* hexagonal Laves phase VBe₂, (20-21) surface: r2SCAN surface energy 2.87 J/m²
* Ti3NbRu2 [P4/mmm]: r²SCAN-L density of states within about 0.2 eV of the Fermi level 0.683 states/eV per atom